Computed values

C₈H₁₂BrN₃O₃S [P2₁] by r2SCAN+rVV10 => electron mass (along a) 1.7 m_e, electron mass (normal to the ab plane) 24 m_e
Ta₂RuN₃ [P6̄2m], (101̄0) surface plane, d_slab = 4.4 Å by HSE06 => density of states within about 0.2 eV of the Fermi level 0.507 states/eV per atom
ZnSc₂InN [P4/mmm], lattice parameters set to MgSc₂InN values by LDA => density of states within about 0.2 eV of the Fermi level 0.382 states/eV per atom
Mg2P2Se6 [R-3], Br on Se's site by r2SCAN+rVV10 with HSE06 band edges => zero phonon line (hole capture at charge -1) 1.59 eV, relaxation energy (hole capture at charge -1) 0.50 eV, mean phonon energy (hole capture at charge -1) 22 meV, lower bound on the Huang Rhys factor (hole capture at charge -1) 22.9, classical barrier to nonradiative capture (hole capture at charge -1) 0.59 eV, emission peak if radiative (hole capture at charge -1) 1.09 eV
La3Pd2In3 [P-62m] by r2SCAN => electrons per atom (filled shells, La 5d) 2.1, band centre from the Fermi level (filled shells, La 5d) -2.10 eV, electrons per atom (filled shells, La 4f) 0.2, band centre from the Fermi level (filled shells, La 4f) -1.59 eV, electrons per atom (filled shells, Pd 4d) 9.2, band centre from the Fermi level (filled shells, Pd 4d) -3.25 eV
Rh₃As₁₃ [R3̄], NM calculation by r2SCAN+rVV10 => formation energy -0.27 eV per atom
SrPa₄O₁₀ [I4/mmm] by r2SCAN => unscreened plasma energy of free electrons 1.08 eV, least unscreened plasma energy over polarisations 0.48 eV, lowest plasmon 15.51 eV, sunlight absorbed by an opaque piece 81 %, daylight through a 10 nm film 94 %, width of hyperbolic range 0.00 eV
LaPt2Ge2 [I4/mmm], on the lattice of UPt2Ge2 by AM05 => density of states within about 0.4 eV of the Fermi level 0.667 states/eV per atom
CuCrF5 [C2/c] by r2SCAN+U => magnetic moment 0.00 μB per atom
C₁₉H₁₇NaO₁₉Zn₃ [P1] by r2SCAN+rVV10 => electron density of states mass 13 m_e, effective density of conduction states at 300 K 1.2e+21 per cm³, distance to the next conduction band 0.06 eV, hole mass 16 m_e, hole density of states mass 11 m_e, effective density of valence states at 300 K 9e+20 per cm³
NaSr₂CeS₄ [P2/m] by r2SCAN+rVV10 => electrons per atom (filled shells, Ce 5d) 1.7, electrons per atom (filled shells, Ce 4f) 1.2, band centre from the valence band top (filled shells, Ce 4f) -0.25 eV, electrons per atom (filled shells, S 3p) 5.1, band centre from the valence band top (filled shells, S 3p) -2.84 eV
Zr2AlN [P63/mmc] by r2SCAN => plasma frequency 4.11 eV, rms Fermi velocity 5.33 ×10⁵ m/s, resistivity times mean free path 16.1 ×10⁻¹⁶ Ω m², lowest plasma frequency 3.77 eV, highest plasma frequency 4.27 eV, resistivity times mean free path along best axis 15.8 ×10⁻¹⁶ Ω m²
Sc3Al2AgSe8 [R3m] by r2SCAN => lowest optical phonon at the zone centre (negative if imaginary) 50.10 cm⁻¹
Ba₂MgIn₃Ge₄ [P4̄m2] by r2SCAN => plasma frequency 4.59 eV, rms Fermi velocity 9.15 ×10⁵ m/s, resistivity times mean free path 23.5 ×10⁻¹⁶ Ω m², lowest plasma frequency 1.07 eV, highest plasma frequency 5.57 eV, resistivity times mean free path along best axis 16.3 ×10⁻¹⁶ Ω m²
BiSb₂Te₄ [R3̄m] by r2SCAN+rVV10 => reflectance (450 nm) 79 %, reflectance (550 nm) 77 %, reflectance (633 nm) 76 %, reflectance (650 nm) 76 %
Co₂GaGe [Fm3̄m] by r2SCAN => bulk modulus 183 GPa
Ba₇SnBi₂O₂ [I4/mmm] by HSE06 => calculated least direct gap 0.21 eV, calculated band gap with spin-orbit coupling 0.00 eV
Y₂NiMnO₆ (yttrium nickel manganite) [C2/m] by r2SCAN+U => other spins edge below the valence band top 0.69 eV, other spins edge above the conduction band bottom 0.76 eV
CsLaSnBr₆ [P312] by r2SCAN+rVV10 => field gradient Vzz (Cs) 1.20 ×10²¹ V/m², field gradient's asymmetry (Cs) 0.00, quadrupole coupling size (Cs) 0.099 MHz, highest NQR line (Cs) 0.021 MHz, field gradient Vzz (La) -0.73 ×10²¹ V/m², field gradient's asymmetry (La) 0.00
RhF₄ (rhodium(IV) fluoride) [Fdd2], at a temperature of 300 K by r2SCAN => frequency below which heat is carried (50%) 48 cm-1, frequency below which heat is carried (90%) 101 cm-1
amorphous HfO₂-Al₂O₃-SiO₂-TiO₂ (14.9 mol% SiO₂, 14.3 mol% Al₂O₃ and 8 mol% TiO₂, balance HfO₂) by r2SCAN+rVV10 (remark: a learned potential made the glass) => harmonic heat capacity (100 K) 0.136 J/(g K), harmonic heat capacity (150 K) 0.210 J/(g K), harmonic heat capacity (200 K) 0.272 J/(g K), harmonic heat capacity (250 K) 0.320 J/(g K), harmonic heat capacity (300 K) 0.357 J/(g K), harmonic heat capacity (400 K) 0.406 J/(g K)
Mg₂Zn₁₇ [R3̄m] by r2SCAN => resistivity times mean free path along worst axis 13.1 ×10⁻¹⁶ Ω m²
Ag₂FeGeSe₄ [Pmn2₁] by r2SCAN => electron effective mass 0.49 electron masses
LaAuSe₂ [Pbcm], (100) surface plane, half a plane of Au termination above Se, from the bulk band edges by r2SCAN+rVV10 => surface ionization energy 5.45 eV